Cs3Sn4Cl12 (space group Im-3m) was studied in r²SCAN+rVV10, where its Vzz at the Cl nucleus equals 13.9 ×10²¹ V/m², its ηQ(Cl) equals 0.09, its magnitude of the Cl quadrupole coupling constant equals 27.4 MHz and its maximum chlorine nuclear quadrupole resonance (NQR) frequency equals 13.7 MHz.
Within r2SCAN meta-GGA, Ba4O12TiZr3 (space group I4mm) is found to have a Vzz at the Ba nucleus of -2.69 ×10²¹ V/m², a ηQ(Ba) of 0.06, a magnitude of the Ba quadrupole coupling constant of 15.4 MHz, a maximum barium nuclear quadrupole resonance (NQR) frequency of 7.68 MHz, a Vzz at the Ti nucleus of 0.08 ×10²¹ V/m² and a ηQ(Ti) of 0.00.
Ba2Pd2Sr (space group Immm) was studied in r2SCAN meta-GGA, where its Vzz at the Ba nucleus equals 1.96 ×10²¹ V/m², its ηQ(Ba) equals 0.66, its magnitude of the Ba quadrupole coupling constant equals 11.2 MHz, its maximum barium nuclear quadrupole resonance (NQR) frequency equals 5.99 MHz, its Vzz at the Sr nucleus equals 10.7 ×10²¹ V/m² and its ηQ(Sr) equals 0.19.
Hf3CuBi (space group C2/m) was studied in r2SCAN meta-GGA, where its Vzz at the Cu nucleus equals -3.33 ×10²¹ V/m², its ηQ(Cu) equals 0.20, its magnitude of the Cu quadrupole coupling constant equals 17.7 MHz, its maximum copper nuclear quadrupole resonance (NQR) frequency equals 8.91 MHz, its Vzz at the Bi nucleus equals -17.4 ×10²¹ V/m² and its ηQ(Bi) equals 0.55.
Within r²SCAN+rVV10, CeLaRb2Se4 (space group P2/m) is found to have a Vzz at the La nucleus of 4.54 ×10²¹ V/m², a ηQ(La) of 0.08, a magnitude of the La quadrupole coupling constant of 22.6 MHz and a maximum lanthanum nuclear quadrupole resonance (NQR) frequency of 4.84 MHz.
Within r²SCAN+rVV10, Na3Se6UY2 (space group C2/m) is found to have a Vzz at the Y nucleus of 0.57 ×10²¹ V/m² and a ηQ(Y) of 0.16.
Within r2SCAN meta-GGA, FeNi5 (space group C2/m) is found to have a Vzz at the Fe nucleus of -2.90 ×10²¹ V/m² and a ηQ(Fe) of 0.38.
T-lanthanum cuprate (space group I4/mmm) was studied in r2SCAN meta-GGA, where its Vzz at the La nucleus equals -18.3 ×10²¹ V/m², its ηQ(La) equals 0.00, its magnitude of the La quadrupole coupling constant equals 91.3 MHz, its maximum lanthanum nuclear quadrupole resonance (NQR) frequency equals 19.6 MHz, its Vzz at the Cu nucleus equals -8.97 ×10²¹ V/m² and its ηQ(Cu) equals 0.00.
KS4Sc (space group P4/nbm) was studied in r2SCAN meta-GGA, where its Vzz at the K nucleus equals -1.75 ×10²¹ V/m², its ηQ(K) equals 0.00, its magnitude of the K quadrupole coupling constant equals 2.55 MHz, its maximum potassium nuclear quadrupole resonance (NQR) frequency equals 1.27 MHz, its Vzz at the Sc nucleus equals 1.20 ×10²¹ V/m² and its ηQ(Sc) equals 0.00.
Within r2SCAN meta-GGA, In(SeO3)F (space group P21/m) is found to have a Vzz at the F nucleus of 13.0 ×10²¹ V/m² and a ηQ(F) of 0.07.
Within r2SCAN meta-GGA, NbFeP (space group Pnma) is found to have a Vzz at the P nucleus of 1.38 ×10²¹ V/m² and a ηQ(P) of 0.80.
Within r2SCAN meta-GGA, Ba3C3IrN3 (space group P63/m) is found to have a Vzz at the Ba nucleus of 10.2 ×10²¹ V/m², a ηQ(Ba) of 0.39, a magnitude of the Ba quadrupole coupling constant of 58.1 MHz, a maximum barium nuclear quadrupole resonance (NQR) frequency of 29.8 MHz and a ηQ(C) of 0.13.
C28H36S2 (space group P-1) was studied in r²SCAN+rVV10, where its Vzz at the S nucleus equals 17.1 ×10²¹ V/m², its ηQ(S) equals 0.78, its magnitude of the S quadrupole coupling constant equals 28.7 MHz and its maximum sulfur nuclear quadrupole resonance (NQR) frequency equals 15.7 MHz.
PdPu2RbS4 (space group Cmcm) was studied in r2SCAN meta-GGA, where its Vzz at the Rb nucleus equals -1.97 ×10²¹ V/m², its ηQ(Rb) equals 0.15, its magnitude of the Rb quadrupole coupling constant equals 6.36 MHz and its maximum rubidium nuclear quadrupole resonance (NQR) frequency equals 3.19 MHz.
CoGa2 (space group Fddd) was studied in r2SCAN meta-GGA, where its Vzz at the Co nucleus equals -4.64 ×10²¹ V/m², its ηQ(Co) equals 0.55, its magnitude of the Co quadrupole coupling constant equals 47.1 MHz and its maximum cobalt nuclear quadrupole resonance (NQR) frequency equals 9.77 MHz.
Ba2CaLa (space group P4mm) was studied in r2SCAN meta-GGA, where its Vzz at the La nucleus equals 5.78 ×10²¹ V/m², its ηQ(La) equals 0.00, its magnitude of the La quadrupole coupling constant equals 28.8 MHz and its maximum lanthanum nuclear quadrupole resonance (NQR) frequency equals 6.17 MHz.